{"formula": "tetragonal CuCa2O2Br2", "sg": "I4/mmm, tetragonal", "case": "two-dimensional (2D) nanosheet, 3L", "xc": "PBE+D3(BJ)", "cleavage energy [J/m^2]": 0.36}
{"formula": "hexagonal NbS2", "sg": "P63/mmc, hexagonal", "case": "two-dimensional (2D) nanosheet, 3L", "xc": "PBE+D3(BJ)", "cleavage energy [J/m^2]": 0.63}
{"formula": "tetragonal BiOBr", "sg": "P4/nmm, tetragonal", "case": "two-dimensional (2D) nanosheet, 2L", "xc": "MACE-MPA-0+D3(BJ) (machine-learned potential)", "cleavage energy [J/m^2]": 0.33}
{"formula": "monoclinic ordered Al0.5In0.25Ga0.25Te0.25Se0.75", "sg": "Cm, monoclinic", "case": "two-dimensional (2D) nanosheet, 2L", "xc": "PBE+D3(BJ)", "cleavage energy [J/m^2]": 0.29}
{"formula": "trigonal ZrSSe", "sg": "P-3m1, trigonal", "case": "two-dimensional (2D) nanosheet, layer count 1", "xc": "DFT (LDA)", "cleavage energy [J/m^2]": 0.23}
{"formula": "1T-HfSe2", "sg": "P-3m1", "case": "sheet, 4 layers", "xc": "r2SCAN+rVV10", "cleavage energy [J/m^2]": 0.31}
{"formula": "1T-SnSSe", "case": "two-dimensional (2D) nanosheet, layer count 1", "xc": "PBE+D3(BJ)", "cleavage energy [J/m^2]": 0.34}
{"formula": "monoclinic Sn2TiSSe5", "sg": "Cm, monoclinic", "case": "two-dimensional (2D) nanosheet, 2L", "xc": "PBE+D3(BJ)", "cleavage energy [J/m^2]": 0.42}
{"formula": "orthorhombic BN", "sg": "Fmm2, orthorhombic", "case": "two-dimensional (2D) nanosheet, 2L", "xc": "DFT (LDA)", "cleavage energy [J/m^2]": 0.17}
{"formula": "hexagonal PbI2", "sg": "P63mc, hexagonal", "case": "two-dimensional (2D) nanosheet, 2L", "xc": "PET-MAD-S 1.6+D3(BJ) (machine-learned potential)", "cleavage energy [J/m^2]": 0.19}
{"formula": "trigonal GeSSe", "sg": "P3m1, trigonal", "case": "two-dimensional (2D) nanosheet, layer count 1", "xc": "r2SCAN+D3(BJ)", "cleavage energy [J/m^2]": 0.32}
{"formula": "monoclinic ordered Sb2Se1.5Te1.5", "sg": "Cm, monoclinic", "case": "two-dimensional (2D) nanosheet, 2L", "xc": "SevenNet-l3i5+D3(BJ) (machine-learned potential)", "cleavage energy [J/m^2]": 0.43}
{"formula": "orthorhombic ordered Sn0.5Ge0.5S0.5Se0.5", "sg": "Pmc21, orthorhombic", "case": "two-dimensional (2D) nanosheet, 2L", "xc": "DFT (LDA)", "remark": "doubtful", "cleavage energy [J/m^2]": 0.53}
{"formula": "alpha-GeSe", "case": "two-dimensional (2D) nanosheet, layer count 1", "xc": "rev-vdW-DF2", "remark": "doubtful", "cleavage energy [J/m^2]": 0.46}
{"formula": "monoclinic MoW2Nb2S10", "sg": "Cm, monoclinic", "case": "two-dimensional (2D) nanosheet, layer count 1", "xc": "r2SCAN+D3(BJ)", "cleavage energy [J/m^2]": 0.48}
{"formula": "trigonal NbSSe", "sg": "P-3m1, trigonal", "case": "two-dimensional (2D) nanosheet, 2L", "xc": "PBE+D3(BJ)", "cleavage energy [J/m^2]": 0.55}
{"formula": "monoclinic PtSn2S2Se4", "sg": "Cm, monoclinic", "case": "two-dimensional (2D) nanosheet, 2L", "xc": "PBE+D3(BJ)", "cleavage energy [J/m^2]": 0.41}
{"formula": "rhombohedral ordered GaTe0.5Se0.5", "sg": "R3m, rhombohedral", "case": "two-dimensional (2D) nanosheet, layer count 1", "xc": "r2SCAN+D3(BJ)", "cleavage energy [J/m^2]": 0.26}
{"formula": "monoclinic MoSTe", "sg": "Cm, monoclinic", "case": "two-dimensional (2D) nanosheet, layer count 1", "xc": "PBE+D3(BJ)", "cleavage energy [J/m^2]": 0.51}
{"formula": "orthorhombic Sb2Se3", "sg": "Pnma, orthorhombic", "case": "two-dimensional (2D) nanosheet, layer count 1", "xc": "PET-OMAD-S+D3(BJ) (machine-learned potential)", "cleavage energy [J/m^2]": 0.90}
{"formula": "orthorhombic ordered W0.5Mo0.5Se2", "sg": "Pmmn, orthorhombic", "case": "two-dimensional (2D) nanosheet, 3L", "xc": "PBE+D3(BJ)", "cleavage energy [J/m^2]": 0.60}
{"formula": "gamma-InSe", "sg": "R3m, rhombohedral", "case": "two-dimensional (2D) nanosheet, 2L", "xc": "PBE+D3(BJ)", "cleavage energy [J/m^2]": 0.31}
{"formula": "monoclinic ordered Bi2Se1.5Te1.5", "sg": "P2/m, monoclinic", "case": "two-dimensional (2D) nanosheet, layer count 1", "xc": "DFT (LDA)", "cleavage energy [J/m^2]": 0.33}
{"formula": "trigonal H2CdO2", "sg": "P-3m1, trigonal", "case": "two-dimensional (2D) nanosheet, layer count 1", "xc": "rev-vdW-DF2", "cleavage energy [J/m^2]": 0.47}